Computed values

PBEsol+DMFT run on Mg₆Rh₂Pt (P3̄m1), -2% biaxial strain parallel to (0001) finished: Sommerfeld coefficient γ = 5.841 mJ/(mol K²)
r²SCAN run on Cu₂B₂Se₃S (C2) finished: vibrational entropy at 50 K = 17.6 J/(mol K), vibrational entropy at 100 K = 60.8 J/(mol K), vibrational entropy at 200 K = 141.6 J/(mol K), vibrational entropy at 298 K = 204.0 J/(mol K), vibrational entropy at 600 K = 329.6 J/(mol K), vibrational entropy at 1000 K = 428.8 J/(mol K)
r²SCAN+rVV10 run on BaGaAlTe₄ (P4/nbm) finished: vibrational entropy at 50 K = 58.1 J/(mol K), vibrational entropy at 100 K = 133.0 J/(mol K), vibrational entropy at 200 K = 234.5 J/(mol K), vibrational entropy at 298 K = 299.6 J/(mol K), vibrational entropy at 600 K = 418.6 J/(mol K), vibrational entropy at 1000 K = 507.5 J/(mol K)
r²SCAN run on Pd₈PtBi₂ (Immm) finished: energy above the hull (EAH) = 21 meV atom⁻¹, cohesive energy E_c = 4.09 eV/atom, DOS at E_F = 0.67 per eV per atom, unrenormalised electronic heat capacity coefficient = 17.3 mJ/(mol K²), volumetric mass density = 12.81 g/cc, ΔH_f (incl. SOC) = -0.133 eV/atom
r²SCAN run on Ca₃Zn₃Te₂O₁₂ (Ia3̄d) finished: vibrational entropy at 50 K = 20 J/(mol K), vibrational entropy at 100 K = 86 J/(mol K), vibrational entropy at 200 K = 244 J/(mol K), vibrational entropy at 298 K = 380 J/(mol K), vibrational entropy at 600 K = 680 J/(mol K), vibrational entropy at 1000 K = 922 J/(mol K)
PBEsol+DMFT run on Hf₂Rh₂Zn (Immm), using the Hf₂Co₂Zn cell parameters finished: Sommerfeld coefficient γ = 9.755 mJ/(mol K²)
PBEsol+DMFT run on Na2Rh (Fm-3m), at 2 GPa finished: Sommerfeld coefficient γ = 31.80 mJ/(mol K²)
r²SCAN run on Ba2PbO3 (P-1) finished: C_V,m at 50 K = 49.8 J/(mol K), C_V,m at 100 K = 88.8 J/(mol K), C_V,m at 200 K = 122.4 J/(mol K), C_V,m at 298 K = 135.0 J/(mol K), C_V,m at 600 K = 145.8 J/(mol K), C_V,m at 1000 K = 148.2 J/(mol K)
r²SCAN run on Mg3Zr2Pt2 (R-3m) finished: energy above the hull (EAH) = 5 meV atom⁻¹, cohesive energy E_c = 4.72 eV/atom, DOS at E_F = 0.50 per eV per atom, unrenormalised electronic heat capacity coefficient = 8.26 mJ/(mol K²), volumetric mass density = 7.75 g/cc, ΔH_f (incl. SOC) = -0.736 eV/atom
r²SCAN+rVV10, harmonic run on HgGa₄Sb₄Te (R3m) finished: upper-to-lower edge frequency ratio of the lowest phonon band gap (r2SCAN, 1 if no gap) = 1.11, zero-point energy (ZPE) calculated with r2SCAN = 24.9 meV atom⁻¹, S_vib(298 K, r2SCAN) = 415 J/(mol K)
r²SCAN+rVV10 run on Cu₂HgSnTe₂S₂ (C2) finished: energy above the hull (EAH) = 53 meV atom⁻¹, cohesive energy E_c = 3.21 eV/atom, DOS at E_F = 0.003 per eV per atom, unrenormalised electronic heat capacity coefficient = 0.064 mJ/(mol K²), volumetric mass density = 6.33 g/cc, ΔH_f (incl. SOC) = -0.256 eV/atom
PET-OMAD-S (machine-learned potential) run on BaCa₂Bi₂ (P3̄m1) finished: lowest zone-centre optic mode frequency (negative when imaginary) = 53.11 1/cm, directionally averaged linear coefficient of thermal expansion (CTE) at 300 K = 16.20 ×10⁻⁶ K⁻¹, basal-plane linear expansion coefficient α_⊥ at 300 K = 19.95 ×10⁻⁶ K⁻¹, linear thermal expansion coefficient parallel to the c axis at 300 K = 8.699 ×10⁻⁶ K⁻¹, Gruneisen gamma at 300 K = 1.257, heat capacity C_p at 300 K = 124.10 J/(mol K)
PBEsol+DMFT run on NbCo4Ti5 (P4/mmm), at 6 GPa finished: Sommerfeld coefficient γ = 42.00 mJ/(mol K²)
r²SCAN run on TiS (I4₁md) finished: energy above the hull (EAH) = 9 meV atom⁻¹, cohesive energy E_c = 5.46 eV/atom, DOS at E_F = 0.05 per eV per atom, unrenormalised electronic heat capacity coefficient = 0.24 mJ/(mol K²), volumetric mass density = 4.48 g/cc; vs experimental value: TiS (hexagonal, P63/mmc): density 4.46 g/cm³ (theoretical density)
a learned potential, quasi-harmonic to first order, at constant pressure, on a structure that the potential relaxed and DFT didn't run on Ni₇Cd₆ (R3̄m) finished: molar heat capacity C_p at 300 K using a machine-learning force field = 320 J/(mol K)
r²SCAN+rVV10 run on C₂H₆N₄O (P2₁/c) finished: vibrational entropy at 50 K = 16 J/(mol K), vibrational entropy at 100 K = 47 J/(mol K), vibrational entropy at 200 K = 104 J/(mol K), vibrational entropy at 298 K = 153 J/(mol K), vibrational entropy at 600 K = 270 J/(mol K), vibrational entropy at 1000 K = 385 J/(mol K)
PET-OMAD-S (machine-learned potential) run on HfAlC2 (P4/mmm) finished: lowest zone-centre optic mode frequency (negative when imaginary) = 174.1 1/cm, directionally averaged linear coefficient of thermal expansion (CTE) at 300 K = 9.611 ×10⁻⁶ K⁻¹, basal-plane linear expansion coefficient α_⊥ at 300 K = 7.596 ×10⁻⁶ K⁻¹, linear thermal expansion coefficient parallel to the c axis at 300 K = 13.64 ×10⁻⁶ K⁻¹, Gruneisen gamma at 300 K = 2.136, heat capacity C_p at 300 K = 79.04 J/(mol K)
PBEsol+DMFT run on Hf3Mn2Ag (P4/mmm), (110) surface, 6.6 Å film finished: Sommerfeld coefficient γ = 50.430 mJ/(mol K²)
r²SCAN+rVV10 run on AgZnInSe3 (Cm) finished: C_V,m at 50 K = 62.4 J/(mol K), C_V,m at 100 K = 108.0 J/(mol K), C_V,m at 200 K = 136.2 J/(mol K), C_V,m at 298 K = 143.4 J/(mol K), C_V,m at 600 K = 148.2 J/(mol K), C_V,m at 1000 K = 148.8 J/(mol K)
r²SCAN run on DyCo₄B₄ (P4₂/nmc) finished: energy above the hull (EAH) = 11 meV atom⁻¹, DOS at E_F = 0.38 per eV per atom, unrenormalised electronic heat capacity coefficient = 8.01 mJ/(mol K²), volumetric mass density = 8.51 g/cc, net magnetisation without the 4f contribution = 0.00 μB per formula unit
PBEsol+DMFT run on MgRh₄CoGa₂ (P4/mmm) finished: Sommerfeld coefficient γ = 4.192 mJ/(mol K²)
PBEsol+DMFT run on Ni₂SSe (Cmmm) finished: Sommerfeld coefficient γ = 16.072 mJ/(mol K²)
r²SCAN run on ZrPtAgIn (F4̄3m) finished: energy above the hull (EAH) = 90 meV atom⁻¹, cohesive energy E_c = 4.77 eV/atom, DOS at E_F = 0.33 per eV per atom, unrenormalised electronic heat capacity coefficient = 3.08 mJ/(mol K²), volumetric mass density = 11.42 g/cc, ΔH_f (incl. SOC) = -0.600 eV/atom
PBEsol+DMFT run on RuSi (P2₁/c) finished: Sommerfeld coefficient γ = 2.788 mJ/(mol K²)
r²SCAN run on MgPtSi2 (P21/m) finished: energy above the hull (EAH) = 106 meV atom⁻¹, cohesive energy E_c = 4.66 eV/atom, DOS at E_F = 0.28 per eV per atom, unrenormalised electronic heat capacity coefficient = 2.60 mJ/(mol K²), volumetric mass density = 6.86 g/cc, ΔH_f (incl. SOC) = -0.470 eV/atom
r²SCAN, harmonic, at constant volume run on ZnSnBi₂ (I4̄2d) finished: isochoric heat capacity at 298 K from r2SCAN harmonic lattice dynamics = 97.2 J/(mol K)
PBEsol+DMFT run on RhZn₂In (I4̄m2) finished: Sommerfeld coefficient γ = 2.876 mJ/(mol K²)
r²SCAN run on AgInW₂O₈ (C2/c) finished: C_V,m at 50 K = 47 J/(mol K), C_V,m at 100 K = 107 J/(mol K), C_V,m at 200 K = 184 J/(mol K), C_V,m at 298 K = 226 J/(mol K), C_V,m at 600 K = 275 J/(mol K), C_V,m at 1000 K = 289 J/(mol K)
r²SCAN run on Y₂NbRh₃ (R3̄m) finished: energy above the hull (EAH) = 0.0 meV atom⁻¹, cohesive energy E_c = 5.92 eV/atom, DOS at E_F = 0.47 per eV per atom, unrenormalised electronic heat capacity coefficient = 6.66 mJ/(mol K²), volumetric mass density = 8.59 g/cc
r²SCAN run on Sr₂RhCu₃As₄ (P4̄m2) finished: energy above the hull (EAH) = 115 meV atom⁻¹, cohesive energy E_c = 3.84 eV/atom, DOS at E_F = 0.37 per eV per atom, unrenormalised electronic heat capacity coefficient = 8.6 mJ/(mol K²), volumetric mass density = 6.82 g/cc
r²SCAN run on SrLaRh₂Ga₄ (Amm2) finished: energy above the hull (EAH) = 61 meV atom⁻¹, cohesive energy E_c = 4.22 eV/atom, DOS at E_F = 0.46 per eV per atom, unrenormalised electronic heat capacity coefficient = 8.64 mJ/(mol K²), volumetric mass density = 7.19 g/cc
r²SCAN run on La₂Rh₄Ga₃Sn (P4̄m2) finished: energy above the hull (EAH) = 22 meV atom⁻¹, cohesive energy E_c = 5.00 eV/atom, DOS at E_F = 0.52 per eV per atom, unrenormalised electronic heat capacity coefficient = 12.2 mJ/(mol K²), volumetric mass density = 8.64 g/cc, ΔH_f (incl. SOC) = -0.858 eV/atom